compound, space group, method, remark, result
Cs9I4Cl5, I4/mmm, DFT-PBE, -, total magnetic moment 0.00 μB per formula unit
NiSb₃, No. 204, DFT-r2SCAN, -, net moment 0.00 μB/formula unit
CeNi(BO3)2, R-3, r2SCAN+U, -, total spin moment per formula unit 0.00 μB
MoCrSiGe, No. 4, DFT-PBE, doubtful; another spin order may be lower, magnetic moment per formula unit 1.39 μB
europium monotelluride (EuTe), No. 216, r2SCAN+rVV10, -, net magnetic moment 7.0 μB/formula unit
YAuH₂, No. 187, DFT-PBE, -, total magnetic moment 0.00 μB/formula unit
C₂₀H₂O₁₀N₂₀Se₁₈, No. 2, r2SCAN+D4, -, net magnetic moment 0.00 μB per formula unit
RuNbO₄, No. 65, r2SCAN+rVV10, -, magnetic moment 0.00 μB per formula unit
AcAlO3, Pm-3m, DFT-r2SCAN, -, total magnetic moment 0.00 μB per formula unit
SrHg3, P63/mmc, DFT-PBE, -, magnetic moment 0.00 μB/formula unit
Mn3HgS3Te, Pmm2, DFT-r2SCAN, not the ground state, total magnetic moment per formula unit 15.00 μB
Sc₂VTe₅, No. 12, r2SCAN+rVV10, the magnetic order is undecided, net magnetic moment 2.21 μB per formula unit
PdTe₃, No. 164, DFT-r2SCAN, -, magnetic moment 0.00 μB per formula unit
ThMnCoGe2, I4/mmm, DFT-r2SCAN, the magnetic order is undecided, magnetic moment 3.79 μB/formula unit
niobium dioxide fluoride (NbO₂F), No. 38, r2SCAN+rVV10, -, total spin moment 0.00 μB/formula unit
niobium monofluoride (NbF), No. 1, DFT-r2SCAN, -, net magnetic moment 0.03 μB per formula unit
CsLiAs₂O₆, No. 1, DFT-r2SCAN, -, net magnetic moment 0.00 μB per formula unit
CaAg2InF8, P2/m, DFT-r2SCAN, -, magnetic moment per formula unit 1.00 μB
NaCoGeO₄, No. 11, DFT-r2SCAN, -, total magnetic moment per formula unit 0.00 μB
RuCoPtCu, P4mm, r2SCAN+rVV10, doubtful; another spin order may be lower, net moment 2.00 μB/formula unit
Mg₂LaNi₉, No. 166, r2SCAN+rVV10, doubtful, magnetic moment per formula unit 3.10 μB
BaPdBi₂, No. 63, DFT-r2SCAN, -, magnetic moment per formula unit 0.00 μB
MoS, P63/m, r2SCAN+rVV10, -, net magnetic moment 0.00 μB per formula unit
Zr₃AgO, No. 221, DFT-r2SCAN, -, total magnetic moment per formula unit 0.37 μB